C32H20N4 [P-1] | r2SCAN+rVV10 | cell volume (Z = 1): 551.6 Å³ | volume per atom: 9.850 Å³
Au₂AgAl [P4/mmm] | MS1 | unit-cell volume (4 atoms): 65.27 Å³
NaNbS₂ [P6̄m2] | HSE03 | cell volume V (Z = 1): 70.94 Å³
Mg₂Cu₂In [C2/m] | r2SCAN meta-GGA | volume of the conventional unit cell: 175.7 Å³ | number of formula units Z: 2 | volume per atom: 17.57 Å³
Ra₆BaIr₂Te₂ [P3̄m1] | r2SCAN+rVV10 | cell volume V (Z = 1): 516.3 Å³
In₂GaAlSb₄ [Pm] | GGA-PBEsol | unit-cell volume (8 atoms): 252.1 Å³
chalcopyrite AgGaS2 [I-42d] | PET-MAD-S 1.6 (machine-learned potential) | unit cell volume (16 atoms): 344.7 Å³
V₄AlMo₃ [Fmmm] | HSE06 hybrid DFT | cell volume: 451.9 Å³ | number of atoms in the cell: 32 | volume per atom: 14.12 Å³
ordered K₀.₅Na₂.₅As [Immm] | GGA-PBEsol | unit-cell volume: 486.6 Å³ | number of atoms in the cell: 16 | volume per atom: 30.42 Å³
FeF₄ [P4₂/mnm] | r2SCAN+U+rVV10 | volume of the conventional unit cell (Z = 4): 239.0 Å³ | volume per atom: 11.95 Å³
BaGe₃ [R3̄m] | PET-OMAD-S (machine-learned potential) | unit cell volume (hexagonal axes): 872.3 Å³ | number of atoms in the cell: 36 | volume per atom: 24.23 Å³
Co₂Ir [Pnma] | r2SCAN meta-GGA | cell volume V (12 atoms): 147.8 Å³ | volume per atom: 12.32 Å³